First-principles data

Within r²SCAN, lutetium oxyfluoride (space group P21/c) is found to have a mean bond length between the Lu site and its 7 nearest neighbours of 2.248 Å.